formula	space group	case	method	remark	result
Zr2TiSe6	C2/m, No. 12	-	r2SCAN+rVV10	-	lowest optical phonon at the zone centre (negative if imaginary) 29.68 cm⁻¹
GaB2P3	Imm2, No. 44	-	DFT (PBEsol)	-	lowest optical phonon at the zone centre (negative if imaginary) 135.4 cm⁻¹
In2Al3P5	I-4m2, No. 119	-	PET-MAD-S 1.6 (machine-learned potential)	-	lowest optical phonon at the zone centre (negative if imaginary) 61.59 cm⁻¹
HfPtSi	F-43m, No. 216	-	DFT-LDA	-	lowest optical phonon at the zone centre (negative if imaginary) 187.7 cm⁻¹
NbMo	Amm2, No. 38	-	DFT (PBEsol)	-	lowest optical phonon at the zone centre (negative if imaginary) 171.9 cm⁻¹; electron-phonon coupling constant λ 0.308; electrons' mean free path at 300 K 13.27 nm
Fr3CsPt2H4	Amm2, No. 38	biaxially strained by +3% in the (100) plane, cell otherwise fixed	HISS	-	lowest optical phonon at the zone centre (negative if imaginary) 15.76 cm⁻¹
Ga2TeSe	P-6m2, No. 187	uniaxial strain ε = -2.4% along [11-20]	vdW-DF2	-	lowest optical phonon at the zone centre (negative if imaginary) 14.99 cm⁻¹
CaLa2HfO6	R3, No. 146	-	DFT (PBEsol)	-	lowest optical phonon at the zone centre (negative if imaginary) 110.4 cm⁻¹; mean electronic relative permittivity 4.521; long-wavelength refractive index (mean over directions) 2.126; birefringence (extraordinary less ordinary index) -0.061
CrNi2	Cmcm	on the lattice of WNi2	DFT (PBEsol)	-	lowest optical phonon at the zone centre (negative if imaginary) 107.7 cm⁻¹
RbKNaP	P63mc, No. 186	-	DFT (PBEsol)	-	lowest optical phonon at the zone centre (negative if imaginary) 52.73 cm⁻¹
BaBiO2Cl	Cmcm	-	DFT (PBEsol)	-	lowest optical phonon at the zone centre (negative if imaginary) 75.73 cm⁻¹; mean lattice thermal conductivity at 300 K 3.053 W/(m K); mean lattice thermal conductivity at 300 K with a single isotope of each element 3.062 W/(m K)
In5GaSb6	P31m	-	PET-MAD-S 1.6 (machine-learned potential)	-	lowest optical phonon at the zone centre (negative if imaginary) 36.69 cm⁻¹; mean lattice thermal conductivity at 300 K 9.379 W/(m K); lattice thermal conductivity across the c axis at 300 K 9.235 W/(m K); lattice thermal conductivity along the c axis at 300 K 9.666 W/(m K); mean lattice thermal conductivity at 300 K with a single isotope of each element 9.419 W/(m K)
LuNbO4	Cmcm, No. 63	-	r2SCAN meta-GGA	-	lowest optical phonon at the zone centre (negative if imaginary) 87.87 cm⁻¹; mean electronic relative permittivity 3.550; long-wavelength refractive index (mean over directions) 1.884
Hg2Zn3Se4Te	R3m, No. 160	ε_biax = -0.5% in the (0001) plane	Stillinger-Weber (force field)	-	lowest optical phonon at the zone centre (negative if imaginary) 31.09 cm⁻¹
RuPdZnGa	F-43m, No. 216	-	MACE-MPA-0 (machine-learned potential)	-	lowest optical phonon at the zone centre (negative if imaginary) 151.2 cm⁻¹
Ta5V	P4/mmm	+3% uniaxial strain along [110], other dimensions held	DFT (PBEsol)	-	lowest optical phonon at the zone centre (negative if imaginary) 52.55 cm⁻¹
Hf6TeSe3	Amm2, No. 38	-	r2SCAN+rVV10	-	lowest optical phonon at the zone centre (negative if imaginary) 68.19 cm⁻¹
ZrS3	P21/m, No. 11	uniaxial [010] strain of +3%, laterally clamped	PET-OMat-S+D3(BJ) (machine-learned potential)	-	lowest optical phonon at the zone centre (negative if imaginary) 71.81 cm⁻¹
Mg4ZnO5	R3m	-	DFT (PBEsol)	-	lowest optical phonon at the zone centre (negative if imaginary) 70.61 cm⁻¹
SnHBr3	P63	-	rVV10	-	lowest optical phonon at the zone centre (negative if imaginary) 35.38 cm⁻¹
Cu3PSe4	P-43m, No. 215	ε_biax = -0.5% in the (001) plane	DFT (PBEsol)	-	lowest optical phonon at the zone centre (negative if imaginary) 57.11 cm⁻¹
ZrNbNiSi3	Amm2, No. 38	-	HSE06 hybrid DFT	-	lowest optical phonon at the zone centre (negative if imaginary) 122.4 cm⁻¹
YAuAgAl	F-43m, No. 216	-	PET-OMat-S (machine-learned potential)	-	lowest optical phonon at the zone centre (negative if imaginary) 74.44 cm⁻¹
tetragonal perovskite KNbO3	-	uniaxial [001] strain of -4.5%, laterally clamped	r2SCAN meta-GGA	doubtful: two programs disagree under PBEsol	lowest optical phonon at the zone centre (negative if imaginary) -195.1 cm⁻¹
MgCdSe2	P-4m2, No. 115	-	r2SCAN meta-GGA	-	lowest optical phonon at the zone centre (negative if imaginary) 40.54 cm⁻¹
Pt2Si	I4/mmm, No. 139	-	DFT (PBEsol)	-	lowest optical phonon at the zone centre (negative if imaginary) 136.6 cm⁻¹
antifluorite Mg2Si	-	ε_biax = +1.5% in the (110) plane	r2SCAN meta-GGA	-	lowest optical phonon at the zone centre (negative if imaginary) 250.3 cm⁻¹
In4PAs2Sb	P-4m2, No. 115	-	GFN1-xTB (tight binding)	-	lowest optical phonon at the zone centre (negative if imaginary) -25.51 cm⁻¹
Pt2S2SeTe	P3m1, No. 156	-	rev-vdW-DF2	-	lowest optical phonon at the zone centre (negative if imaginary) 35.06 cm⁻¹
WPt2	I4/mmm, No. 139	-	rev-vdW-DF2	-	lowest optical phonon at the zone centre (negative if imaginary) 73.19 cm⁻¹
Zn3Al	R-3m, No. 166	-	HSE06 hybrid DFT	-	lowest optical phonon at the zone centre (negative if imaginary) 67.79 cm⁻¹
Na2RuI6	R-3, No. 148	-	r2SCAN+rVV10	-	lowest optical phonon at the zone centre (negative if imaginary) 31.83 cm⁻¹